* Y4TiSb5 (I4/m): MACE-MPA-0 (machine-learned potential) unit cell volume (20 atoms) 564.9 Å³